Calculations on Sc4Ni3Ru (P4/mmm, #123) with DFT (r2SCAN) yield a formation enthalpy of -0.52 eV per atom.
Calculations on LaDyIn2O6 (Pmn21) with r2SCAN+rVV10 yield a formation enthalpy of -2.88 eV per atom.